formula & space group & system & theory & remark & result \\
\hline
LiPdGa2 & Fm-3m & - & PBEsol & doubtful: two programs disagree under PBEsol & room-temperature resistivity 10.0 μΩ·cm \\
CaMgP$_{2}$Se$_{6}$ & R3 & - & HSE06+D3 & - & volume 23.9 A^3/atom \\
YNi$_{2}$(110)/TiGa$_{3}$(101) junction & - & - & r2SCAN+rVV10 & - & W$_{sep}$ 3.65 J/m^2; shortest interfacial contact distance 2.31 Å; ΔΦ (YNi$_{2}$ relative to TiGa$_{3}$) -0.43 eV \\
ZrCu$_{2}$P$_{2}$ & P-3m1 & - & PBEsol & - & heat of formation -0.73 eV atom⁻¹ \\
C$_{15}$H$_{12}$BrN$_{3}$O & P2$_{1}$ & - & r2SCAN+rVV10 & - & C44 4.5 GPa; C55 4.0 GPa; C66 7.0 GPa; C15 -1.5 GPa; C25 1.1 GPa; C35 -0.6 GPa \\
GdCu2In & - & (110) film, about 9 Å thick, with Ti for the outermost Gd & PBEsol & - & net magnetic moment μ 0.88 μ_B/atom \\
Ba2SrBi2 & Cmc21 & - & r2SCAN and r2SCAN+rVV10 & signs depend on the cell's orientation & ionic contribution to the Pockels coefficient r$_{23}$ 5.05 pm/V; ionic contribution to the Pockels coefficient r$_{42}$ 1.56 pm/V; ionic contribution to the Pockels coefficient r$_{13}$ 3.35 pm/V; ionic contribution to the Pockels coefficient r$_{51}$ -0.05 pm/V; ionic contribution to the Pockels coefficient r$_{33}$ 0.67 pm/V \\
YZr$_{2}$N$_{3}$ & P-3m1 & - & vdW-DF3-opt2 & - & heat of formation -1.99 eV atom⁻¹ \\